DFT-LDA run on BaAg2SbSi (No. 107) finished: unit cell volume (Z = 2) = 227.7 Å³, volume per atom = 22.77 Å³
GGA-PBEsol run on rhombohedral bismuth (No. 166) finished: conventional cell volume (hexagonal axes) = 206.3 Å³, number of atoms in the cell = 6
GGA-PBEsol run on Li2Pb2Se3 (No. 12) finished: cell volume V (Z = 2) = 344.3 Å³, volume per atom = 24.59 Å³
r2SCAN+D4 run on lutetium oxyiodide (No. 12) finished: cell volume = 597.6 Å³, number of formula units Z = 8